Calculated properties

PBEsol predicts that Hf2Nb3C2N3 [C2/m] (remark: without LO-TO splitting) has a highest phonon wavenumber at q = 0 (without LO–TO splitting) of 641 cm⁻¹.

LDA+U predicts that NaInSnF6 [P312] (remark: doubtful: it relaxed to a cell whose proportions differ from the given one's by over 8%) has an average volume per atom of 16.2 Å³/atom.

r²SCAN predicts that UCr2Al20 [Fd-3m, #227] has an enthalpy of formation of -0.14 eV per atom.

r²SCAN gives ZnP [P-1, #2] an ε″ (interband, 0.5 eV) of 3.5, an ε″ (interband, 0.75 eV) of 3.0, an ε″ (interband, 1 eV) of 2.6, an ε″ (interband, 1.25 eV) of 2.5, an ε″ (interband, 1.5 eV) of 3.0 and an ε″ (interband, 2 eV) of 5.4.

r²SCAN predicts that stillwellite-type BaBPO5 has a Ba 5p orbital occupancy per atom of 5.9, a band center ε_5p − E_VBM of occupied Ba states of -10.22 eV, a B 2p orbital occupancy per atom of 1.1, a band center ε_2p − E_VBM of occupied B states of -6.36 eV, a P 3p orbital occupancy per atom of 1.1 and a band center ε_3p − E_VBM of occupied P states of -5.28 eV.

HSE06 predicts that LaIBr [R3m, #160] has a computed Eg of 0.77 eV.

r²SCAN predicts that Sr2Ag12Ga5 [R-3m, #166] has a distance between nearest gallium atoms of 2.55 Å, a dNN(Ag–Ga) of 2.74 Å and a dNN(Sr–Ag) of 3.37 Å.

r²SCAN predicts that CaNi2RhGa4 [R-3m, #166] has a computed Eg of 0.00 eV.

r²SCAN predicts that Gd4TiO4Se4 [C2/m, #12] has an EFG Vzz (Ti) of -12.4 ×10²¹ V/m², an asymmetry parameter of the electric field gradient at Ti of 0.09, a size of the Ti NMR quadrupolar coupling CQ of 74.3 MHz and a highest ν_NQR(Ti) of 15.9 MHz.

HSE06 predicts that In5N2PAs2 [R3m, #160] ((0001)-plane biaxial strain: +2.4%, cell clamped out of plane) has a D(E) averaged from about 0.2 eV below to about 0.2 eV above EF of 0.063 states/eV per atom, an E_strain of 12.73 meV/atom and an avg. in-plane stress (+ = tension) of 3.640 GPa.

BEEF-vdW predicts that Ir substituting for Pd in Zr2Pd2InSb [I-42d] (1 in 8) (remark: doubtful: it includes the strain energy of another functional's geometry) has a substitution energy E_sub of -0.14 eV.

r²SCAN predicts that Sc8RuGa2 [C2/m] has a size of the Ga NMR quadrupolar coupling CQ of 11.1 MHz and a highest ν_NQR(Ga) of 6.10 MHz.

r²SCAN predicts that La2Cu3Ga5 [P-4m2, #115] has an ε″ (interband, 3 eV) of 12 and an ε″ (interband, 5 eV) of 9.2.

r²SCAN gives Th(SO4)(OH)2 [Pnma] a valence-band Fröhlich constant of 8.53 and an average LO phonon energy of 57 meV.

r²SCAN predicts that ScZrAg2 [P4mm, #99] has an optical absorption per unit volume of a small spherical particle in water between 400 and 700 nm of 16 μm²/μm³ and an optical absorption per unit volume of a small spherical particle in water between 700 and 1350 nm of 4.9 μm²/μm³.

HSE06 + spin-orbit coupling predicts that electrons in Mg2CdSeS2 [Cmc21, #36] has an absolute Seebeck coefficient S(T = 900 K) at doping level N = 1e+18 cm⁻³ of -453 μV K⁻¹, an absolute Seebeck coefficient S(T = 900 K) at doping level N = 1e+19 cm⁻³ of -260 μV K⁻¹ and an absolute Seebeck coefficient S(T = 900 K) at doping level N = 1e+20 cm⁻³ of -99 μV K⁻¹.

PBEsol predicts that Cs2TlVSe4 [I-42m] (-0.75% uniaxial strain along [110]) has an average volume per atom of 34.0 Å³/atom.

PBEsol predicts that Zn3Al2Si3N8 [Pm, #6] has a D(E) averaged from about 0.4 eV below to about 0.4 eV above EF of 0.129 states/eV per atom.

r²SCAN predicts that Ca4Sn3As5 [Cm, #8] has a ρ of 4.920 g/cm^3, an average nearest-neighbor distance ⟨dNN⟩ of 2.811 Å, an a-axis lattice constant of 9.031 Å, a b-axis lattice constant of 8.117 Å, a unit cell dimension c of 8.665 Å and an interaxial angle β in the conventional cell of 108.8 °.

r²SCAN gives Mn9Al [P4/m, #83] (remark: the magnetic order is undecided) a net magnetic moment μ of 0.36 μB per atom.

HSE06 predicts that Hg3Mg4Se7 [R3, #146] has an enthalpy of formation of -0.94 eV per atom.

r2SCAN+rVV10 predicts that LiBaPuTe3 [Cmcm] has an EFG Vzz (Li) of -0.033 ×10²¹ V/m², an asymmetry parameter of the electric field gradient at Li of 0.05, a size of the Li NMR quadrupolar coupling CQ of 0.032 MHz, a highest ν_NQR(Li) of 0.016 MHz, an EFG Vzz (Ba) of -3.17 ×10²¹ V/m² and an asymmetry parameter of the electric field gradient at Ba of 0.29.

HSE06 gives antisite calcium on the gallium sublattice (Ca_Ga) in Ca3Ga2N4 [C2/c, #15] (remark: further charges may be stable) an acceptor ionization energy (0/-1) of 0.50 eV and a transition level ε(0/-1) measured down from the CBM of 2.68 eV.

r²SCAN predicts that CeBiPuO2 [I4mm, #107] has an average volume per atom of 21.3 Å³/atom.